r²SCAN with HSE06 band edges run on beta-SnB4O7, C atom occupying an O lattice site (C_O), 4b (0.22 0.87 0.27), allowed μi giving the lowest defect E_form (remark: further charges may be stable) finished: defect formation energy ΔHD,q (q = 0, EF = EV) = 4.86 eV, defect formation energy ΔHD,q (q = -1, EF = EV) = 5.86 eV, defect formation energy ΔHD,q (q = -2, EF = EV) = 8.22 eV
r²SCAN with HSE06 band edges run on CoSbS (space group Pbca), F on S's site, in the growth that favours it most finished: defect formation energy ΔHD,q (q = +1, EF = EV) = 1.59 eV, defect formation energy ΔHD,q (q = -1, EF = EV) = 3.19 eV
r²SCAN with HSE06 band edges run on ScEr3K4O8 (space group R-3m), Sc antisite on the Er site (Sc_Er), in the growth environment that most promotes this defect finished: defect formation energy ΔHD,q (q = 0, EF = EV) = 0.04 eV
r²SCAN+rVV10 with HSE06 band edges run on Sn2Zn2As3P (space group C2), Al atom occupying a Zn lattice site (Al_Zn), in the growth environment that most promotes this defect finished: defect formation energy ΔHD,q (q = +1, EF = EV) = -0.18 eV, defect formation energy ΔHD,q (q = 0, EF = EV) = 0.78 eV
r²SCAN with HSE06 band edges run on Bi2Te2O5(TeO3)2 (space group P21/c), Fe on Te's site, site 4e at 0.04 0.16 0.25, in the growth that favours it most (remark: further charges may be stable) finished: defect formation energy ΔHD,q (q = -2, EF = EV) = 6.03 eV, defect formation energy ΔHD,q (q = -3, EF = EV) = 10.66 eV, defect formation energy ΔHD,q (q = -4, EF = EV) = 14.89 eV
r²SCAN with HSE06 band edges run on LaV2O6(IO3) (space group Pbcm), Zr on La's site, in equilibrium with the phases into which the crystal would decompose finished: defect formation energy ΔHD,q (q = +1, EF = EV) = -0.70 eV, defect formation energy ΔHD,q (q = 0, EF = EV) = 2.19 eV
r²SCAN+rVV10 with HSE06 band edges run on ordered Ga0.5Al0.5Sb (space group P-4m2), native Sb interstitial (Sb_i), in the growth environment that most promotes this defect (remark: further charges may be stable) finished: defect formation energy ΔHD,q (q = 0, EF = EV) = 3.12 eV, defect formation energy ΔHD,q (q = -1, EF = EV) = 3.70 eV
r²SCAN+rVV10 with HSE06 band edges run on spinel MgY2Se4, Y antisite on the Mg site (Y_Mg), in the growth environment that most promotes this defect finished: defect formation energy ΔHD,q (q = +1, EF = EV) = -1.33 eV, defect formation energy ΔHD,q (q = 0, EF = EV) = 0.80 eV
r²SCAN with HSE06 band edges run on AlBa3F9 (space group Pnma), H interstitial (H_i), in the growth environment that most promotes this defect finished: defect formation energy ΔHD,q (q = +1, EF = EV) = -3.32 eV, defect formation energy ΔHD,q (q = 0, EF = EV) = 3.26 eV, defect formation energy ΔHD,q (q = -1, EF = EV) = 8.35 eV
r²SCAN with HSE06 band edges run on MoNb2O8 (space group P1), N atom occupying an O lattice site (N_O), Wyckoff site 1a, (x, y, z) = (0.24, 0.58, 0.63), atomic chemical potentials minimizing the defect formation energy (remark: further charges may be stable) finished: defect formation energy ΔHD,q (q = +2, EF = EV) = 1.41 eV, defect formation energy ΔHD,q (q = +1, EF = EV) = 3.14 eV, defect formation energy ΔHD,q (q = 0, EF = EV) = 4.61 eV, defect formation energy ΔHD,q (q = -1, EF = EV) = 5.88 eV
r²SCAN with HSE06 band edges run on delafossite YCuO2 (space group R-3m), interstitial H, in the growth that favours it most finished: defect formation energy ΔHD,q (q = +1, EF = EV) = 0.36 eV, defect formation energy ΔHD,q (q = 0, EF = EV) = 1.74 eV, defect formation energy ΔHD,q (q = -1, EF = EV) = 4.03 eV
r²SCAN with HSE06 band edges run on ZnInGaO4 (space group R3m), Mn on Zn's site, in the growth that favours it most finished: defect formation energy ΔHD,q (q = +3, EF = EV) = -4.65 eV, defect formation energy ΔHD,q (q = +2, EF = EV) = -3.79 eV, defect formation energy ΔHD,q (q = +1, EF = EV) = -2.55 eV
r²SCAN+rVV10 with HSE06 band edges run on Ba3P2Se8 (space group P21/c), Ba vacancy (V_Ba), Wyckoff position 4e (0.42, 0.52, 0.33), at the chemical potential limit most favorable to the defect (remark: further charges may be stable) finished: defect formation energy ΔHD,q (q = +2, EF = EV) = 1.61 eV, defect formation energy ΔHD,q (q = 0, EF = EV) = 2.16 eV, defect formation energy ΔHD,q (q = -1, EF = EV) = 2.59 eV, defect formation energy ΔHD,q (q = -2, EF = EV) = 3.27 eV
r²SCAN with HSE06 band edges run on Rh2O3(II)-type Ga2O3, Mg atom occupying a Ga lattice site (Mg_Ga), in the growth environment that most promotes this defect (remark: further charges may be stable) finished: defect formation energy ΔHD,q (q = 0, EF = EV) = 2.42 eV, defect formation energy ΔHD,q (q = -1, EF = EV) = 3.59 eV
r²SCAN with HSE06 band edges run on ZnY2O4 (space group C2/m), native Zn interstitial (Zn_i), in the growth environment that most promotes this defect (remark: further charges may be stable) finished: defect formation energy ΔHD,q (q = +2, EF = EV) = -3.73 eV, defect formation energy ΔHD,q (q = +1, EF = EV) = -1.08 eV, defect formation energy ΔHD,q (q = 0, EF = EV) = 1.33 eV
r²SCAN with HSE06 band edges run on BiLuO3 (space group Pnma), H interstitial (H_i), in the growth environment that most promotes this defect finished: defect formation energy ΔHD,q (q = +1, EF = EV) = -1.05 eV, defect formation energy ΔHD,q (q = -1, EF = EV) = 4.03 eV